the study of a defect in HSE06 (on r²SCAN's structures) run on Al34(NH)4(NH2)N31 in Cm, no. 8, V_N finished: donor level below the CBM (HSE06) = 1.57 eV, acceptor transition level of the defect above the valence band maximum (HSE06) = 3.52 eV, depth of the deepest anion vacancy level from the nearest band edge (HSE06) = 1.57 eV
a hydrogen-like model (on r²SCAN's band mass) run on Mg2InSbN4 in Pmn2_1, no. 31, Zr_In (remark: a hydrogen-like estimate) finished: donor level below the CBM (HSE06) = 0.03 eV, deepest defect level from the nearest band edge (HSE06) = 0.03 eV
the study of a defect in HSE06 (with r²SCAN's lattice and size correction) run on MgHgSi2As4 in I-4, interstitial Co finished: donor level below the CBM (HSE06) = 0.29 eV, deepest defect level from the nearest band edge (HSE06) = 0.40 eV
the study of a defect in HSE06 (with r²SCAN's lattice and size correction) run on K3HgInTeS3 in P2_1/c, no. 14, V_S finished: donor level below the CBM (HSE06) = 1.93 eV, acceptor transition level of the defect above the valence band maximum (HSE06) = 2.16 eV, depth of the deepest anion vacancy level from the nearest band edge (HSE06) = 0.49 eV